First-principles data

TaPt3 [Fm-3m, no. 225] by r2SCAN meta-GGA => mean density of states in a window of roughly ±0.2 eV centred on E_F 0.740 states/eV per atom, avg. Fermi velocity v_F 4.795 10⁵ m/s
CaIn [Pm-3m], on the lattice of CaLi by v2-sregTM => mean density of states in a window of roughly ±0.2 eV centred on E_F 0.534 states/eV per atom, avg. Fermi velocity v_F 8.821 10⁵ m/s